orthorhombic EuYAgTe3 (#63) / r2SCAN+rVV10 / hole effective mass along the a axis: 17 m0
tetragonal MgSnN2 (magnesium tin nitride) (#141) / PET-OMat-S (machine-learned potential) / G_Hill: 111.5 GPa / aggregate Young's modulus Y (VRH): 266.5 GPa / single-crystal elastic constant C11: 257.8 GPa / single-crystal elastic constant C12: 91.73 GPa / single-crystal elastic constant C13: 98.71 GPa / single-crystal elastic constant C33: 219.5 GPa
Li2SiO3 (Cmc21) / r2SCAN meta-GGA / Si 3p orbital occupancy per atom: 0.9 / Si 3p-band center vs. VBM (occupied states): -4.07 eV / O 2p orbital occupancy per atom: 5.2 / O 2p-band center vs. VBM (occupied states): -2.27 eV
Zr2SOH2Br2 (Pm), +2.4% shear strain between [100] and [010] / r2SCAN+D3(BJ) / average nearest-neighbor distance: 2.244 Å / shortest S nearest-neighbour distance: 2.560 Å / maximum distance from S to its first-shell neighbors: 2.676 Å
Mg4AgGa5 (P4/mmm) / DFT (PBEsol) / computed energy band gap: 0.00 eV
trigonal Ca2Ni4GeSi (#164) / r2SCAN meta-GGA / Ca 3d PDOS at E_F (states/eV/Ca atom): 0.26 / Ni 3d PDOS at E_F (states/eV/Ni atom): 0.54 / Ge 4s PDOS at E_F (states/eV/Ge atom): 0.024 / Ge 4p PDOS at E_F (states/eV/Ge atom): 0.40 / Si 3p PDOS at E_F (states/eV/Si atom): 0.40
rhombohedral Ca2SI2 (#166) / r2SCAN+rVV10 / DOS effective mass m_d* of the conduction band: 2.6 m0 / effective DOS N_c (T = 300 K): 1.1e+20 per cm³ / energy difference between the first and second conduction bands: 1.67 eV / hole effective mass: 1.0 m0 / DOS effective mass m*_DOS (holes): 1.9 m0 / hole effective density of states (Nv) at room temperature: 6.5e+19 per cm³
rhombohedral BaTi4(PO4)6 (#148) / r2SCAN shifted to the HSE06 gap / long-wavelength refractive index: 1.82 / optical dielectric constant: 3.32 / optical constant n at 589 nm: 1.87 / long-wavelength birefringence: 0.022 / 589 nm birefringence: 0.022 / ν_d: 24
cubic Ti3InN (#221), under biaxial strain of -1% in the (001) plane / r2SCAN meta-GGA / computed energy band gap: 0.00 eV
monoclinic CuTe2Cl (#14) / r2SCAN+rVV10 / mean Bader effective charge Q_B of Cu: 0.45 e / mean Bader effective charge Q_B of Te: 0.11 e / mean Bader effective charge Q_B of Cl: -0.66 e
monoclinic C14H6CaCuN2O8 (#14) / r2SCAN+rVV10 / stiffness matrix element C46: -4.4 GPa
rhombohedral Zr2VAl3 (#166) / HSE12s (remark: doubtful) / wavenumber of the lowest-lying optical phonon at the Brillouin zone centre (negative if imaginary): 137.3 cm-1
TaNb5Ir2 (P-4m2) / r2SCAN meta-GGA / resistivity × MFP, worst axis: 15.1 ×10⁻¹⁶ Ω m²
Mg2Al2S5 (P-3m1), electrons / HSE06+SOC / peak relaxation-time-normalized power factor at room temperature with S at least 100 μV K⁻¹ in absolute value: 19 ×10¹⁰ W/(m K² s)
tetragonal Pd4AgAu5 (#123) / r2SCAN meta-GGA / Pd 4d orbital occupancy per atom: 9.4 / E_F-referenced center of mass of the occupied Pd 4d partial DOS: -2.03 eV / Ag 4d orbital occupancy per atom: 9.8 / E_F-referenced center of mass of the occupied Ag 4d partial DOS: -4.46 eV / Au 5d orbital occupancy per atom: 9.8 / E_F-referenced center of mass of the occupied Au 5d partial DOS: -3.79 eV
cubic Y2Rh6BC (#225) / r2SCAN meta-GGA / bulk modulus K: 204 GPa
trigonal DyCdInCl6 (#163) / r2SCAN+rVV10 shifted to the HSE06 gap / long-wavelength refractive index: 1.85 / optical dielectric constant: 3.42 / optical constant n at 589 nm: 1.90 / long-wavelength birefringence: 0.004 / 589 nm birefringence: 0.003 / ν_d: 22
tetragonal KNa2PSe4 (#114) / HSE06 hybrid DFT / computed energy band gap: 2.29 eV
rhombohedral Cr2Rh2N (#166) / r2SCAN meta-GGA / average volume of chromium atoms by Bader partitioning: 8.9 Å3 / average volume of rhodium atoms by Bader partitioning: 15.4 Å3 / average volume of nitrogen atoms by Bader partitioning: 8.9 Å3
Ca2Ir4GeAs3 (P-4m2) / r2SCAN meta-GGA / stiffness matrix element C11: 204 GPa / stiffness matrix element C12: 117 GPa / stiffness matrix element C13: 123 GPa / stiffness matrix element C33: 245 GPa / stiffness matrix element C44: 53.9 GPa / stiffness matrix element C66: 56.9 GPa
orthorhombic BaSrGaSi (#38) / r2SCAN meta-GGA / mean imaginary dielectric constant ε₂ due to interband transitions at wavelengths of 800 to 2500 nm: 11
TbAs(100) (Fm-3m)/Th(100) (Fm-3m) / r2SCAN+rVV10 / work of separation per unit area: 1.71 J m⁻² / shortest interatomic distance across the interface: 2.98 Å / contact potential: 0.349 eV
orthorhombic Ca5Al2 (#72) / r2SCAN meta-GGA / atomic volume: 32.0 Å³ per atom
NaMg2GaS4 (I-42m) / r2SCAN meta-GGA / E(VB) − E(VB−1): 0.08 eV